[r²SCAN] V₄Mo₂In₃C₃ in C2/c, no. 15: Vzz(Mo) = -0.77 ×10²¹ V/m², EFG asymmetry parameter η at the Mo site = 0.88, unsigned quadrupole coupling constant (QCC) of Mo = 0.412 MHz, highest nuclear quadrupole resonance frequency of molybdenum = 0.111 MHz
[r²SCAN] Fe₂CoB₂ in P4/mbm, no. 127: Vzz(B) = -0.31 ×10²¹ V/m², EFG asymmetry parameter η at the B site = 0.76, unsigned quadrupole coupling constant (QCC) of B = 0.307 MHz, highest nuclear quadrupole resonance frequency of boron = 0.167 MHz
[r²SCAN] URuGa₅ in P4/mmm, no. 123: Vzz(Ru) = -2.92 ×10²¹ V/m², EFG asymmetry parameter η at the Ru site = 0.00, unsigned quadrupole coupling constant (QCC) of Ru = 32.4 MHz, highest nuclear quadrupole resonance frequency of ruthenium = 9.73 MHz
[r²SCAN] Y2IrCu in P21/m: Vzz(Cu) = -3.82 ×10²¹ V/m², EFG asymmetry parameter η at the Cu site = 0.97, unsigned quadrupole coupling constant (QCC) of Cu = 20.3 MHz, highest nuclear quadrupole resonance frequency of copper = 11.7 MHz
[r²SCAN] Sc7Ga3N2 in Cmmm: Vzz(N) = -1.16 ×10²¹ V/m², EFG asymmetry parameter η at the N site = 0.50, unsigned quadrupole coupling constant (QCC) of N = 0.573 MHz, highest nuclear quadrupole resonance frequency of nitrogen = 0.501 MHz
[r²SCAN] KLi₂PbF₈ in P1̄, no. 2: Vzz(K) = -1.67 ×10²¹ V/m², EFG asymmetry parameter η at the K site = 0.88, unsigned quadrupole coupling constant (QCC) of K = 2.44 MHz, highest nuclear quadrupole resonance frequency of potassium = 1.37 MHz, Vzz(Li) = 0.167 ×10²¹ V/m², EFG asymmetry parameter η at the Li site = 0.24
[r²SCAN] ZrRh₆Al₅ in Cmmm, no. 65: Vzz(Zr) = 0.96 ×10²¹ V/m², EFG asymmetry parameter η at the Zr site = 0.20, unsigned quadrupole coupling constant (QCC) of Zr = 4.07 MHz, highest nuclear quadrupole resonance frequency of zirconium = 1.21 MHz
[r²SCAN] TaPd₁₂Au₃ in P4/mmm, no. 123: Vzz(Ta) = -3.17 ×10²¹ V/m², EFG asymmetry parameter η at the Ta site = 0.00, unsigned quadrupole coupling constant (QCC) of Ta = 243 MHz, highest nuclear quadrupole resonance frequency of tantalum = 52.1 MHz
[r²SCAN] double perovskite Sr₂TbRuO₆: Vzz(Sr) = -4.40 ×10²¹ V/m², EFG asymmetry parameter η at the Sr site = 0.41, unsigned quadrupole coupling constant (QCC) of Sr = 32.4 MHz, highest nuclear quadrupole resonance frequency of strontium = 5.33 MHz, Vzz(Ru) = 0.56 ×10²¹ V/m², EFG asymmetry parameter η at the Ru site = 0.84
[r²SCAN+rVV10] PbPtI₆ in C2/m, no. 12: Vzz(Pb) = -8.46 ×10²¹ V/m², EFG asymmetry parameter η at the Pb site = 0.15
[r²SCAN] Ti2MnIr2AgGa2 in P-4m2: Vzz(Ti) = -0.23 ×10²¹ V/m², unsigned quadrupole coupling constant (QCC) of Ti = 1.38 MHz, highest nuclear quadrupole resonance frequency of titanium = 0.295 MHz, Vzz(Ag) = -2.03 ×10²¹ V/m²
[r²SCAN] V₃MoS₆ in P6₃22, no. 182: Vzz(Mo) = 7.68 ×10²¹ V/m², EFG asymmetry parameter η at the Mo site = 0.96, unsigned quadrupole coupling constant (QCC) of Mo = 4.09 MHz, highest nuclear quadrupole resonance frequency of molybdenum = 1.09 MHz, Vzz(S) = 1.90 ×10²¹ V/m², EFG asymmetry parameter η at the S site = 0.31
[r²SCAN] SrAgGe in P6̄m2, no. 187: Vzz(Sr) = -0.12 ×10²¹ V/m², EFG asymmetry parameter η at the Sr site = 0.00, unsigned quadrupole coupling constant (QCC) of Sr = 0.897 MHz, highest nuclear quadrupole resonance frequency of strontium = 0.150 MHz, Vzz(Ag) = 19.5 ×10²¹ V/m², EFG asymmetry parameter η at the Ag site = 0.00
[r²SCAN] TaNb₅Ru₄ in C2/m, no. 12: Vzz(Ta) = 6.05 ×10²¹ V/m², EFG asymmetry parameter η at the Ta site = 0.35, unsigned quadrupole coupling constant (QCC) of Ta = 464 MHz, highest nuclear quadrupole resonance frequency of tantalum = 98.2 MHz
[r²SCAN] YCuMg₁₄O₁₆ in P4/mmm, no. 123: Vzz(Y) = -5.60 ×10²¹ V/m², EFG asymmetry parameter η at the Y site = 0.00, Vzz(Cu) = -3.75 ×10²¹ V/m², EFG asymmetry parameter η at the Cu site = 0.00, unsigned quadrupole coupling constant (QCC) of Cu = 19.9 MHz, highest nuclear quadrupole resonance frequency of copper = 9.97 MHz
[r²SCAN] AcGa₃(BO₃)₄ in R32, no. 155: Vzz(Ga) = 1.43 ×10²¹ V/m², EFG asymmetry parameter η at the Ga site = 0.30, unsigned quadrupole coupling constant (QCC) of Ga = 5.92 MHz, highest nuclear quadrupole resonance frequency of gallium = 3.00 MHz, Vzz(Ac) = -19.5 ×10²¹ V/m², EFG asymmetry parameter η at the Ac site = 0.00
[r²SCAN] Mg₂Rh₃Ga in Cmmm, no. 65: Vzz(Mg) = 0.20 ×10²¹ V/m², EFG asymmetry parameter η at the Mg site = 0.00, unsigned quadrupole coupling constant (QCC) of Mg = 0.942 MHz, highest nuclear quadrupole resonance frequency of magnesium = 0.283 MHz, Vzz(Ga) = -2.39 ×10²¹ V/m², EFG asymmetry parameter η at the Ga site = 0.68
[r²SCAN+rVV10] Cs₃Sr₂PaSe₆ in C2/m, no. 12: Vzz(Sr) = 2.41 ×10²¹ V/m², EFG asymmetry parameter η at the Sr site = 0.23, unsigned quadrupole coupling constant (QCC) of Sr = 17.8 MHz, highest nuclear quadrupole resonance frequency of strontium = 2.95 MHz, Vzz(Pa) = 3.87 ×10²¹ V/m², EFG asymmetry parameter η at the Pa site = 0.48
[r²SCAN] Ca2YScSe4 in P2/m: Vzz(Y) = 0.23 ×10²¹ V/m², EFG asymmetry parameter η at the Y site = 0.30, Vzz(Sc) = -0.28 ×10²¹ V/m², EFG asymmetry parameter η at the Sc site = 0.02, unsigned quadrupole coupling constant (QCC) of Sc = 1.50 MHz, highest nuclear quadrupole resonance frequency of scandium = 0.320 MHz
[r²SCAN] BaCa₂RhIn in P4/mmm, no. 123: Vzz(Rh) = -14.2 ×10²¹ V/m², EFG asymmetry parameter η at the Rh site = 0.00
[r²SCAN+rVV10] Tl3Ce2MnS6 in C2/m: Vzz(Mn) = 0.77 ×10²¹ V/m², EFG asymmetry parameter η at the Mn site = 0.50, unsigned quadrupole coupling constant (QCC) of Mn = 6.18 MHz, highest nuclear quadrupole resonance frequency of manganese = 1.78 MHz
[r²SCAN+rVV10] NaBaScCl₆ in P3̄1c, no. 163: Vzz(Na) = 0.181 ×10²¹ V/m², EFG asymmetry parameter η at the Na site = 0.00, unsigned quadrupole coupling constant (QCC) of Na = 0.454 MHz, highest nuclear quadrupole resonance frequency of sodium = 0.227 MHz, Vzz(Ba) = -0.195 ×10²¹ V/m², EFG asymmetry parameter η at the Ba site = 0.00
[r²SCAN] LaCo3Si2 in Imma: Vzz(La) = 26.6 ×10²¹ V/m², EFG asymmetry parameter η at the La site = 0.15, unsigned quadrupole coupling constant (QCC) of La = 133 MHz, highest nuclear quadrupole resonance frequency of lanthanum = 28.4 MHz, Vzz(Si) = -2.59 ×10²¹ V/m², EFG asymmetry parameter η at the Si site = 0.77
[r²SCAN] SrVH₂O in I4/mcm, no. 140: Vzz(Sr) = 6.81 ×10²¹ V/m², EFG asymmetry parameter η at the Sr site = 0.00, unsigned quadrupole coupling constant (QCC) of Sr = 50.2 MHz, highest nuclear quadrupole resonance frequency of strontium = 8.37 MHz, Vzz(V) = -4.65 ×10²¹ V/m², EFG asymmetry parameter η at the V site = 0.00